Q: What does DFT (r2SCAN) give for SrSnN2 (space group No. 122)?
A: The valence-band separation E_v1 − E_v2 is 0.54 eV.

Q: What does r2SCAN+rVV10 give for MgZnSe2 (space group No. 26)?
A: The valence-band separation E_v1 − E_v2 is 0.00 eV.

Task: estimate the DFT (r2SCAN) result for cubic BaF2 (space group No. 225).
Answer: valence-band separation E_v1 − E_v2 0.00 eV

Task: estimate the r2SCAN+rVV10 result for Cs2SrCdSb2 (space group Pmc21).
Answer: valence-band separation E_v1 − E_v2 0.02 eV